{"formula": "ScInS2", "sg": "P-3m1", "xc": "PET-MAD-S 1.6 (machine-learned potential)", "cell volume V (4 atoms) [Å³]": 92.86}
{"formula": "InGaAl2N4", "sg": "P3m1", "xc": "PW91", "cell volume V [Å³]": 97.70, "number of formula units Z": 1, "volume per atom [Å³]": 12.21}
{"formula": "Zr₂LaKO₆", "sg": "Pmm2", "xc": "DFT-LDA", "cell volume V [Å³]": 137.1, "number of formula units Z": 1}
{"formula": "NaGe₂N₃", "sg": "Cmc2₁", "xc": "r2SCAN meta-GGA", "cell volume V (Z = 4) [Å³]": 292.3}
{"formula": "ErCr4Al8", "sg": "I4/mmm", "xc": "r2SCAN meta-GGA", "cell volume V [Å³]": 418.3, "number of formula units Z": 2}
{"formula": "Ti4MoN5", "sg": "R-3m", "xc": "DFT (PBE)", "cell volume V (hexagonal axes) [Å³]": 292.7, "number of formula units Z": 3}
{"formula": "Cd3HgSe4", "sg": "R3m", "xc": "r2SCAN meta-GGA", "cell volume V (hexagonal axes, 24 atoms) [Å³]": 698.4}
{"formula": "Li₂Te", "sg": "P4̄3m", "xc": "HSE06 hybrid DFT", "cell volume V (Z = 4) [Å³]": 259.3}
{"formula": "HfSiO4", "sg": "P63mc", "xc": "r2SCAN meta-GGA", "cell volume V (Z = 2) [Å³]": 275.4}
{"formula": "Al4PAs2Sb", "sg": "Pm", "xc": "GFN1-xTB (tight binding)", "cell volume V [Å³]": 178.1, "number of formula units Z": 1, "volume per atom [Å³]": 22.27}
{"formula": "In₄GaAsN₄", "sg": "Cm", "xc": "HSE06 hybrid DFT", "cell volume V [Å³]": 330.7, "number of formula units Z": 2, "volume per atom [Å³]": 16.54}
{"formula": "Cu₂LaSi", "sg": "R3̄m", "xc": "PW91", "cell volume V (hexagonal axes, Z = 3) [Å³]": 225.9}
{"formula": "Ga₄Ta₄Sc₃Hf", "sg": "I4mm", "xc": "SevenNet-0 (machine-learned potential)", "cell volume V [Å³]": 462.3, "number of atoms in the cell": 24, "volume per atom [Å³]": 19.26}
{"formula": "Hg₃Mg₂S₅", "sg": "R3̄m", "xc": "rev-vdW-DF2", "cell volume V (hexagonal axes) [Å³]": 608.6, "number of formula units Z": 3}
{"formula": "TlCl", "sg": "Fm3̄m", "xc": "PET-OMAD-S (machine-learned potential)", "cell volume V [Å³]": 253.6, "number of formula units Z": 4}
{"formula": "BaNiCu2", "sg": "R3m", "xc": "DFT (PBEsol)", "cell volume V (hexagonal axes) [Å³]": 238.5, "number of formula units Z": 3}
{"formula": "Fe7Co", "sg": "Im-3m", "xc": "DFT (PBE)", "cell volume V (Z = 2) [Å³]": 183.5}
{"formula": "CuCo₄Ti₅", "sg": "P4/mmm", "xc": "EAM (force field)", "cell volume V (10 atoms) [Å³]": 142.9}
{"formula": "fcc Al", "xc": "r2SCAN meta-GGA", "cell volume V [Å³]": 63.48, "number of atoms in the cell": 4, "volume per atom [Å³]": 15.87}
{"formula": "face-centered cubic Ag", "xc": "DFT (PBE)", "cell volume V (4 atoms) [Å³]": 71.34}
{"formula": "Ca₂Tl₂O₅", "sg": "Cmc2₁", "xc": "r2SCAN meta-GGA", "cell volume V [Å³]": 508.3, "number of atoms in the cell": 36}
{"formula": "body-centered cubic Au", "xc": "EAM (force field)", "cell volume V (2 atoms) [Å³]": 36.09}
{"formula": "cubic perovskite TlMnCl3", "sg": "Pm-3m", "xc": "r2SCAN+rVV10", "cell volume V [Å³]": 122.3, "number of atoms in the cell": 5, "volume per atom [Å³]": 24.46}
{"formula": "W3Au", "sg": "Fm-3m", "xc": "EAM (force field)", "cell volume V (Z = 4) [Å³]": 271.6, "volume per atom [Å³]": 16.98}
{"formula": "chalcopyrite-type ZnSiP₂", "xc": "HSE12s", "cell volume V (16 atoms) [Å³]": 305.6}
{"formula": "Tl", "sg": "Fm-3m", "xc": "PET-OMAD-S (machine-learned potential)", "cell volume V (4 atoms) [Å³]": 113.9}
{"formula": "In₂AsP", "sg": "P4̄m2", "xc": "B3LYP", "cell volume V [Å³]": 113.1, "number of formula units Z": 1}
{"formula": "Tl₂O", "sg": "R3̄m", "xc": "vdW-DF-cx", "cell volume V (hexagonal axes) [Å³]": 404.8, "number of atoms in the cell": 18}
{"formula": "Pb₂ZnI₆", "sg": "C2/m", "xc": "r2SCAN+rVV10", "cell volume V [Å³]": 712.8, "number of atoms in the cell": 18, "volume per atom [Å³]": 39.60}
{"formula": "La₂NCl₃", "sg": "Ibam", "xc": "r2SCANh", "cell volume V [Å³]": 591.6, "number of formula units Z": 4, "volume per atom [Å³]": 24.65}
{"formula": "InMg₁₁Se₄S₈", "sg": "P1", "xc": "r2SCANh", "cell volume V [Å³]": 1156, "number of atoms in the cell": 48, "volume per atom [Å³]": 24.09}
{"formula": "GaCoNbLi", "sg": "F4̄3m", "xc": "r2SCAN meta-GGA", "cell volume V (Z = 4) [Å³]": 203.7}